Calculated properties

| compound | space group | method | computed minimum vertical band gap in the presence of SOC [eV] |
|---|---|---|---|
| C8H19N3O2SSn2 | P-1 | r²SCAN+rVV10 | 3.61 |
| Na2SnGeO4 | Pmn2_1 | DFT (r2SCAN) | 3.27 |